Calculated properties

| crystal | symmetry | theory | result |
|---|---|---|---|
| HgPb₂I₃Cl | Cm, monoclinic | r2SCAN | volumetric mass density 5.038 g/cm³; average distance from each atom to its closest neighbor 3.183 Å; lattice parameter a 20.00 Å; lattice constant b 4.538 Å; lattice constant c 7.904 Å; conventional unit-cell parameter β 108.6 degrees |
| MgB₂O₄ | C2/c, monoclinic | r2SCAN | volumetric mass density 3.33 g/cm³; E_compound − E_competing phases 34 meV atom⁻¹; atomization energy per atom 6.36 eV per atom |
| Y4Ga3Te | Cmcm | r2SCAN | volumetric mass density 5.70 g/cm³; E_compound − E_competing phases 6 meV atom⁻¹; atomization energy per atom 4.38 eV per atom; N(EF) 0.55 per eV per atom |